First-principles data

orthorhombic C5H9N2O8Yb in C222_1, No. 20 | r²SCAN+rVV10 | elastic shear modulus: 15.4 GPa | modulus of elasticity in tension: 41.8 GPa | Poisson's ratio: 0.35 | crystallographic density Dx: 2.66 g/cm3 | B: 44.4 GPa | universal anisotropy index A^U: 1.1
orthorhombic PTeF3 in Pmn2_1, No. 31, at 8 GPa | HSE06+BSE | ground-state direct-exciton binding energy: 0.776 eV
CsCl-type NiAl | HSE06 | density of states within about 0.2 eV of the Fermi energy: 0.299 states/eV per atom | ⟨vF⟩: 10.10 10⁵ m/s
cubic AgBC4N4 in P-43m, No. 215 | HSE06+BSE | ground-state direct-exciton binding energy: 1.909 eV | EX (lowest bright state): 4.273 eV | refractive index at λ = 589 nm from the Bethe–Salpeter equation: 1.733
Fd-3m Ge(110) on F-43m InP(110) | r²SCAN+rVV10 | interfacial work of separation: 1.95 J/m2 | minimum interfacial distance: 2.36 Å | interface dipole barrier: 0.130 eV
monoclinic Cs2LuF5 in C2/m, No. 12 | r²SCAN shifted to the HSE06 gap | principal refractive index at 589 nm (axis inclined 57° to c): 1.49 | nb(589 nm): 1.50 | index of refraction at 28° to the a-axis for a wavelength of 589 nm: 1.50
rhombohedral Na2SrSnCl6 in R3, No. 146 | B3LYP+SOC | wavenumber of the lowest-lying optical phonon at the Brillouin zone centre (negative if imaginary): 69.71 cm^-1
tetragonal NiPt3Cu2 in P4/mmm, No. 123 | r²SCAN | volume: 13.4 Å³ per atom
tetragonal Na2TiGeO5 in P4/nmm, No. 129, neutral Ti vacancy, 36-atom cell | HISS | theoretical largest Eg near the Fermi energy: 3.274 eV | theoretical energy gap between occupied and unoccupied states: 0.754 eV | total spin moment per cell: 4 Bohr magnetons | largest atomic spin magnetic moment: 1.792 Bohr magnetons
BeSnN2 in Pna21, at 300 K | r²SCAN | median mean free path of heat-carrying phonons: 140 nm | median velocity of the phonons responsible for heat conduction: 3.6 km/s | τ_median of heat-conducting phonons: 33 ps
rhombohedral Ba2MgB6O12 in R-3, No. 148 | r²SCAN | single-crystal elastic constant C15: 4.6 GPa
monoclinic In2GaF5 in C2/c, No. 15, In-site Sn | HSE06 | trap level Et − Ev (-/+): 2.08 eV | trap depth Ec − Et (-/+): 0.83 eV
tetragonal AlPTe4 in P-42c, No. 112 | r²SCAN+rVV10 | formation energy relative to the convex hull: 109 meV per atom | cohesion energy: 3.02 eV/atom | crystallographic density Dx: 4.53 g/cm3 | formation energy per atom including spin-orbit coupling: -0.129 eV/atom
Rb2SrCdCl6 in Fm-3m | optB88-vdW | Poisson's ratio νH in the Hill approximation: 0.328
rhombohedral Ag4Mn3O8 in R-3m, No. 166 | Boltzmann equation in r²SCAN+U (remark: without scattering by spins) | ratio of maximum to minimum directional lattice thermal conductivity at 300 K from the Boltzmann transport equation with r2SCAN+U: 1.35 | lattice thermal conductivity along the least conductive direction at 300 K (BTE, r2SCAN+U): 11.82 W m⁻¹ K⁻¹ | r2SCAN+U direction-averaged lattice thermal conductivity κL at 300 K: 13.2 W m⁻¹ K⁻¹
NiGeF6 in R-3 | Boltzmann equation in r²SCAN (remark: without scattering by spins) | κL anisotropy (max/min) at 300 K from the r²SCAN phonon BTE: 1.37 | lowest principal lattice thermal conductivity at 300 K from the phonon Boltzmann equation with r2SCAN force constants: 8.17 W m⁻¹ K⁻¹ | mean phonon thermal conductivity at 300 K calculated with the r2SCAN functional: 9.17 W m⁻¹ K⁻¹
BaNi6B4 in P-3m1 | r²SCAN | elastic shear modulus: 44.9 GPa | modulus of elasticity in tension: 123 GPa | Poisson's ratio: 0.37 | crystallographic density Dx: 6.53 g/cm3 | B: 157 GPa | universal anisotropy index A^U: 4.9
film of TaO2(110) on trigonal La2O3(01-11) | r²SCAN+rVV10 with HSE06 band edges (remark: this method failed a lab check: a barrier's change between two metals on one substrate) | barrier height ΦBn: 1.41 eV | barrier height ΦBp: 3.87 eV
rhombohedral Y8GeBi3Te4 in R-3m, No. 166 | r²SCAN+rVV10 | PDOS(EF) of yttrium 4d orbitals per eV per atom of Y: 0.62 | PDOS(EF) of germanium 4s orbitals per eV per atom of Ge: 0.003 | PDOS(EF) of germanium 4p orbitals per eV per atom of Ge: 0.082 | PDOS(EF) of bismuth 6s orbitals per eV per atom of Bi: 0.004 | PDOS(EF) of bismuth 6p orbitals per eV per atom of Bi: 0.097 | PDOS(EF) of tellurium 5s orbitals per eV per atom of Te: 0.005
Ni2B(101) grown on LuNbO4(110), fit 2 | r²SCAN+rVV10 | minimum interfacial distance: 1.91 Å | interface dipole barrier: 1.63 eV
Zr2Pt3Zn in P4mm | r²SCAN | formation energy: -1.01 eV/atom
rhombohedral Ca2TeI2 in R-3m, No. 166, on the lattice of Sr2TeI2 | r²SCAN+rVV10 | wavenumber of the lowest-lying optical phonon at the Brillouin zone centre (negative if imaginary): 43.31 cm^-1
orthorhombic HfO2 in Pca2_1, No. 29, migration of the Pd interstitial, polar orthorhombic, q=0 | HSE06 | energy barrier for migration along [0 0 1]: 0.93 eV
monoclinic Sr2YAgSe4 in P2/m, No. 10 | r²SCAN+rVV10 | mean Bader basin volume V_Bader of Ag: 20.9 Å³ | mean Bader basin volume V_Bader of Sr: 18.9 Å³ | mean Bader basin volume V_Bader of Y: 15.5 Å³ | mean Bader basin volume V_Bader of Se: 35.2 Å³
orthorhombic ScPd3Ga in Cmcm, No. 63 | r²SCAN | zz component of the Sc electric-field-gradient tensor in its principal axis system: 0.99 ×10²¹ V/m² | scandium electric field gradient (EFG) asymmetry parameter: 0.30 | abs(CQ) for Sc: 5.28 MHz | maximum scandium nuclear quadrupole resonance (NQR) frequency: 1.12 MHz | zz component of the Ga electric-field-gradient tensor in its principal axis system: 2.05 ×10²¹ V/m² | gallium electric field gradient (EFG) asymmetry parameter: 0.32
rhombohedral CrGa in R-3m, No. 166 | r²SCAN | plasma frequency: 1.86 eV | √⟨v_F²⟩: 2.48 ×10⁵ m/s | ρ0λ product: 37.9 ×10⁻¹⁶ Ω m² | ħω_p,min: 1.77 eV | ωp,max: 2.02 eV | ρλ product along the best axis: 34.2 ×10⁻¹⁶ Ω m²
cubic ordered Mg0.25Hg0.75Te in P-43m, No. 215, Hg 4f core level, reference: mercury, in space group 166 | r²SCAN | binding energy EB (E_VBM = 0): 99.71 eV | core-level shift (CLS): -0.19 eV | initial-state CLS: -0.62 eV | core-hole screening contribution to the binding energy shift: 0.43 eV
CaYNi2In4 in Amm2 | r²SCAN | density of states at the Fermi level: 0.46 per eV per atom
tetragonal AgInTe2 in I-42m, No. 121, +1% biaxial strain in the (110) plane | HSE06 | theoretical energy gap: 1.67 eV; vs experimental value: unstrained AgInTe2 (I-42d): band gap 1.0 eV (bulk)
tetragonal Ir2NiGa in P4/mmm, No. 123 | r²SCAN | bare conduction-electron plasma energy Ep: 3.80 eV | smallest principal Drude plasma energy ħω_p: 3.43 eV | energy of the lowest plasmon mode: 20.77 eV | solar absorptance of an opaque sample: 40 % | visible light transmittance of a 10 nm film: 17 % | spectral width of the indefinite-permittivity range: 0.00 eV
Ga2SnTe in I-42d | r²SCAN+rVV10 and r²SCAN | vibrational frequency with the highest IR intensity: 160 cm^-1 | integrated IR intensity (strongest peak): 118 km/mol | summed IR intensity ΣI_IR: 448 km/mol | ωLO,max: 247 cm^-1
Na5CuO2Se in P4/mmm | HSE06 | theoretical energy gap: 2.90 eV